Computed values

Q: What does r2SCAN give for YAuO2 in R-3m?
A: The electron Frohlich coupling is 1.26, the electron polaron binding is 65 meV, the electron polaron mass is 0.56 m_e, the hole Frohlich coupling is 1.95 and the hole polaron binding is 101 meV.

Q: What does r²SCAN with HSE06 band edges give for the a-ZrO2–crystalline OsRu interface (remark: a learned potential made the glass; doubtful)?
A: The hole barrier is 3.363 eV.

Q: What does r2SCAN give for MgZr4C3 in R-3m, #166?
A: The unscreened plasma energy of free electrons is 2.67 eV, the least unscreened plasma energy over polarisations is 2.15 eV, the lowest plasmon is 16.10 eV, the sunlight absorbed by an opaque piece is 48 %, the daylight through a 10 nm film is 26 % and the width of hyperbolic range is 0.00 eV.

Q: What does r2SCAN give for Zr4SiC3 in P63/mmc, #194?
A: The resistivity at 300 K of a square wire 8 nm wide in r2SCAN, with any correction for spin-orbit coupling is 46.6 μΩ cm, the Drude lifetime of the electrons at 300 K is 9.2 fs, the phonon-limited resistivity at 77 K by Ziman's formula in r2SCAN, with any correction for spin-orbit coupling is 4.16 μΩ cm, the plasma energy in r2SCAN is 4.23 eV, the rise of the phonon-limited resistivity with temperature at 300 K in r2SCAN, with any correction for spin-orbit coupling is 0.402 % per K and the ratio of the highest to the lowest resistivity by direction in r2SCAN, with any correction for spin-orbit coupling is 1.16.

Task: estimate the r2SCAN result for Pd2Zn in I4/mmm, #139.
Answer: reflectance (450 nm) 52 %, reflectance (550 nm) 60 %, reflectance (633 nm) 63 % and reflectance (650 nm) 64 %

Q: What does r2SCAN give for VWMo in Amm2, #38?
A: The nearest neighbours (V–Mo) is 2.67 Å, the nearest neighbours (W–Mo) is 2.67 Å and the nearest neighbours (V–V) is 2.68 Å.

Q: What does r²SCAN+rVV10 give for a cubic CdSe(110)/chalcopyrite AgAlTe2(110) junction, fit 3?
A: The work of separation is 0.29 J/m², the shortest distance across is 2.46 Å and the interface dipole is -0.02 eV.

Task: estimate the r2SCAN result for Cu2Zn6Al in C2/m.
Answer: plasma frequency 7.78 eV, rms Fermi velocity 12.0 ×10⁵ m/s, resistivity times mean free path 10.3 ×10⁻¹⁶ Ω m², lowest plasma frequency 7.32 eV, highest plasma frequency 8.31 eV and resistivity times mean free path along best axis 9.35 ×10⁻¹⁶ Ω m²

Q: What does r2SCAN give for AgMg2F5 (010) in Cmcm, #63?
A: The surface energy is 0.6 J/m2.

Q: What does PBEsol+DMFT give for Fe3B in I-42m, #121 (ε_biax = +3% in the (001) plane)?
A: The largest lasting moment of a d shell in the paramagnet is 1.285 μB, the largest instantaneous moment of a d shell is 2.115 μB and the mass enhancement of the quasiparticles is 2.609.

Task: estimate the r²SCAN and r²SCAN+rVV10 result for Ca3AsBr3 in Pm-3m, #221.
Answer: electronic permittivity 4.57, ionic permittivity 5.05, refractive index 2.14, birefringence 0.000, reflectance below the gap 0.132 and electronic polarisability 26.5 Å³ per formula unit

Q: What does r2SCAN give for LaYIr in C2/m, #12?
A: The nearest neighbours (La–Ir) is 2.64 Å and the nearest neighbours (Y–Ir) is 2.85 Å.